First-principles data

We ran PBEsol on Al4PAs2Sb (I-4, no. 82) and found that its unit cell volume is 378.1 Å³ and its number of formula units Z is 2.

When Mn3V3C (Fd-3m, no. 227) is calculated with r2SCAN, the unit cell volume is 1331 Å³, the number of formula units Z is 16 and the volume per atom is 11.88 Å³.

We ran PBE+U on Sn2Mn2K2O7 (P-31m, no. 162) and found that its unit cell volume is 198.4 Å³ and its number of atoms in the cell is 13.

We ran PBEsol on NiFeB2 (Amm2, no. 38) and found that its unit cell volume (8 atoms) is 62.09 Å³.

When HfCd3 (I4/mmm) is calculated with r2SCAN, the unit cell volume (16 atoms) is 332.1 Å³ and the volume per atom is 20.76 Å³.

When NbTiSe4 (R-3m, no. 166) is calculated with PBEsol, the unit cell volume (hexagonal axes) is 338.9 Å³ and the number of formula units Z is 3.

When InPt2Zn (Pmm2, no. 25) is calculated with rMS-RPBEl, the unit cell volume is 63.89 Å³, the number of formula units Z is 1 and the volume per atom is 15.97 Å³.

We ran r2SCAN+rVV10 on ErCl3 (P63/mmc, no. 194) and found that its unit cell volume (8 atoms) is 248.2 Å³.

When In2Te3 (P21/m, no. 11) is calculated with SevenNet-0 (machine-learned potential), the unit cell volume (Z = 2) is 369.4 Å³.

When ordered Ta0.2Nb0.8Ir (P4/mmm, no. 123) is calculated with r2SCAN, the unit cell volume (10 atoms) is 158.4 Å³ and the volume per atom is 15.84 Å³.

We ran r2SCAN+rVV10 on GaF3 (P6322) and found that its unit cell volume is 85.28 Å³ and its number of formula units Z is 2.

When Al2IrFe2 (I4/mmm, no. 139) is calculated with r2SCAN, the unit cell volume is 128.0 Å³, the number of atoms in the cell is 10 and the volume per atom is 12.80 Å³.